Computed values

r2SCAN+rVV10 predicts that Ca3 P2 [P-3m1] has a cell volume V of 130.7 Å³ and a number of formula units Z of 1.